First-principles data

* orthorhombic yttrium sulfide (Y₂S₃) (space group Pnma), conduction-band electrons: HSE06 with spin–orbit coupling absolute Seebeck coefficient S(T = 900 K) at doping level N = 1e+18 cm⁻³ -538 uV/K, absolute Seebeck coefficient S(T = 900 K) at doping level N = 1e+19 cm⁻³ -342 uV/K, absolute Seebeck coefficient S(T = 900 K) at doping level N = 1e+20 cm⁻³ -160 uV/K
* rhombohedral AgFO₂Sr₂ (space group R3̄m), p-type transport: HSE06 with spin–orbit coupling absolute Seebeck coefficient S(T = 900 K) at doping level N = 1e+18 cm⁻³ 827 uV/K, absolute Seebeck coefficient S(T = 900 K) at doping level N = 1e+19 cm⁻³ 629 uV/K, absolute Seebeck coefficient S(T = 900 K) at doping level N = 1e+20 cm⁻³ 430 uV/K, absolute Seebeck coefficient S(T = 900 K) at doping level N = 1e+21 cm⁻³ 228 uV/K
* orthorhombic cadmium zinc oxide (Cd₃ZnO₄) (space group Cmmm), conduction-band electrons: r2SCAN with spin–orbit coupling (remark: The undoped crystal's own electrons and holes change the coefficient by 10 μV/K or more up to 10¹⁸ per cm³ at 300 K, up to 10¹⁹ at 600 K and up to 10¹⁹ at 900 K, and the second set's often at heavier doping and lower temperature too. Those values hang on the gap, and on giving electrons and holes the same relaxation time. r2SCAN usually makes a gap too narrow. HSE06 gives these bands a gap of 0.92 eV) absolute Seebeck coefficient S(T = 900 K) at doping level N = 1e+18 cm⁻³ -36 uV/K, absolute Seebeck coefficient S(T = 900 K) at doping level N = 1e+19 cm⁻³ -54 uV/K, absolute Seebeck coefficient S(T = 900 K) at doping level N = 1e+20 cm⁻³ -75 uV/K
* monoclinic calcium zinc oxide (Ca₅ZnO₆) (space group C2/m), p-type transport: r2SCAN with spin–orbit coupling absolute Seebeck coefficient S(T = 900 K) at doping level N = 1e+18 cm⁻³ 911 uV/K, absolute Seebeck coefficient S(T = 900 K) at doping level N = 1e+19 cm⁻³ 713 uV/K, absolute Seebeck coefficient S(T = 900 K) at doping level N = 1e+20 cm⁻³ 514 uV/K, absolute Seebeck coefficient S(T = 900 K) at doping level N = 1e+21 cm⁻³ 316 uV/K
* nalipoite (Li₂NaO₄P), conduction-band electrons: r2SCAN with spin–orbit coupling absolute Seebeck coefficient S(T = 900 K) at doping level N = 1e+18 cm⁻³ -566 uV/K, absolute Seebeck coefficient S(T = 900 K) at doping level N = 1e+19 cm⁻³ -369 uV/K, absolute Seebeck coefficient S(T = 900 K) at doping level N = 1e+20 cm⁻³ -182 uV/K
* monoclinic CK₂N₂ (space group C2/m), conduction-band electrons: r2SCAN with spin–orbit coupling absolute Seebeck coefficient S(T = 900 K) at doping level N = 1e+18 cm⁻³ -592 uV/K, absolute Seebeck coefficient S(T = 900 K) at doping level N = 1e+19 cm⁻³ -394 uV/K, absolute Seebeck coefficient S(T = 900 K) at doping level N = 1e+20 cm⁻³ -204 uV/K, absolute Seebeck coefficient S(T = 900 K) at doping level N = 1e+21 cm⁻³ -65 uV/K
* orthorhombic BaMoN₂O (space group C222₁), p-type transport: HSE06 with spin–orbit coupling absolute Seebeck coefficient S(T = 900 K) at doping level N = 1e+18 cm⁻³ 808 uV/K, absolute Seebeck coefficient S(T = 900 K) at doping level N = 1e+19 cm⁻³ 610 uV/K, absolute Seebeck coefficient S(T = 900 K) at doping level N = 1e+20 cm⁻³ 412 uV/K, absolute Seebeck coefficient S(T = 900 K) at doping level N = 1e+21 cm⁻³ 219 uV/K